First-principles data

| Crystal | Symmetry | Theory | Relative temperature coefficient of the electron-phonon resistivity, d(ln ρ)/dT, at 300 K [% per K] |
|---|---|---|---|
| Ca2Pd2Pt2P3 | I-4m2 | Ziman's formula (on r2SCAN's electron-phonon coupling, with PBEsol's spin-orbit correction) | 0.365 |